DFT results

CdI2-type cobalt(II) bromide by MS2 (remark: in its own antiferromagnetic order) -> net magnetization 0.00 μB per atom
RuSe2 (space group Pa-3) by r²SCAN+rVV10 -> net magnetization 0.00 μB per atom